[DFT-r2SCAN] RhPd3Ge4 [Pm, #6]: mean imaginary dielectric constant ε₂ due to interband transitions at wavelengths of 800 to 2500 nm = 24
[DFT-r2SCAN] YScAu4 [P4/mmm, #123]: mean imaginary dielectric constant ε₂ due to interband transitions at wavelengths of 800 to 2500 nm = 11
[DFT-r2SCAN] Ba2Au2Al6Ge3 [I4mm]: mean imaginary dielectric constant ε₂ due to interband transitions at wavelengths of 800 to 2500 nm = 24
[r2SCAN+rVV10] CaSb3 [C2/m, #12]: mean imaginary dielectric constant ε₂ due to interband transitions at wavelengths of 800 to 2500 nm = 14
[DFT-r2SCAN] Nb3VRu2 [Cmmm, #65]: mean imaginary dielectric constant ε₂ due to interband transitions at wavelengths of 800 to 2500 nm = 55
[DFT-r2SCAN] BaAu4 [I4/mmm, #139]: mean imaginary dielectric constant ε₂ due to interband transitions at wavelengths of 800 to 2500 nm = 27
[DFT-r2SCAN] HfNbAu [P4/nmm]: mean imaginary dielectric constant ε₂ due to interband transitions at wavelengths of 800 to 2500 nm = 25
[DFT-r2SCAN] BaCaSn2 [Cmcm, #63]: mean imaginary dielectric constant ε₂ due to interband transitions at wavelengths of 800 to 2500 nm = 8.1
[r2SCAN+rVV10] Ba2AgZn3Sb4 [P-4m2, #115]: mean imaginary dielectric constant ε₂ due to interband transitions at wavelengths of 800 to 2500 nm = 9.6
[DFT-r2SCAN] Co2Pd2Pt [Immm, #71]: mean imaginary dielectric constant ε₂ due to interband transitions at wavelengths of 800 to 2500 nm = 48
[DFT-r2SCAN] Y5Zn4In [P4/mmm, #123]: mean imaginary dielectric constant ε₂ due to interband transitions at wavelengths of 800 to 2500 nm = 18
[DFT-r2SCAN] LaAu11Al [C2/m, #12]: mean imaginary dielectric constant ε₂ due to interband transitions at wavelengths of 800 to 2500 nm = 52
[r2SCAN+rVV10] NiPdTaTe3 [P21/m, #11]: mean imaginary dielectric constant ε₂ due to interband transitions at wavelengths of 800 to 2500 nm = 13
[DFT-r2SCAN] SrCuSn6 [P4/mmm, #123]: mean imaginary dielectric constant ε₂ due to interband transitions at wavelengths of 800 to 2500 nm = 56
[DFT-r2SCAN] V3Fe4Al [Pmmm, #47]: mean imaginary dielectric constant ε₂ due to interband transitions at wavelengths of 800 to 2500 nm = 41
[DFT-r2SCAN] Ru2ZrGa [P4/mmm, #123]: mean imaginary dielectric constant ε₂ due to interband transitions at wavelengths of 800 to 2500 nm = 14
[DFT-r2SCAN] Pd5SnAs [P4/mmm, #123]: mean imaginary dielectric constant ε₂ due to interband transitions at wavelengths of 800 to 2500 nm = 34
[r2SCAN+rVV10] Ba4AlSb4 [P42/nmc, #137]: mean imaginary dielectric constant ε₂ due to interband transitions at wavelengths of 800 to 2500 nm = 4.2
[DFT-r2SCAN] Ti4CoRh3 [P4/mmm, #123]: mean imaginary dielectric constant ε₂ due to interband transitions at wavelengths of 800 to 2500 nm = 42